HfZrN₂O (space group No. 107); HSE06; cell volume V (10 atoms): 174.6 Å³; volume per atom: 17.46 Å³